Simulation summary

Formula & Symmetry & Method & Real dielectric function ε$_{1}$(633 nm) & Optical dielectric constant (imaginary part, 633 nm) \\
\hline
tetragonal La$_{2}$AuGa$_{7}$ & P4mm, no. 99 & r2SCAN & -4.5 & 27 \\
tetragonal NdPdSb$_{2}$ & P4/nmm, no. 129 & r2SCAN & -3.5 & 10 \\
tetragonal MgTiZn$_{2}$ & P4/mmm, no. 123 & r2SCAN & 6.1 & 21 \\
monoclinic LaY$_{2}$Pd$_{4}$Ga$_{2}$ & C2/m, no. 12 & r2SCAN & -6.0 & 11 \\
orthorhombic Ba$_{6}$PtAu$_{5}$ & Cmmm, no. 65 & r2SCAN & 0.74 & 6.0 \\
rhombohedral SnSbSe$_{3}$ & R3m, no. 160 & r²SCAN+rVV10 & 20 & 21 \\
tetragonal La$_{4}$In$_{2}$C & I4$_{1}$/amd, no. 141 & r2SCAN & -3.2 & 22 \\
monoclinic Ba$_{2}$Al$_{3}$Si$_{2}$ & C2/m, no. 12 & r2SCAN & 9.3 & 17 \\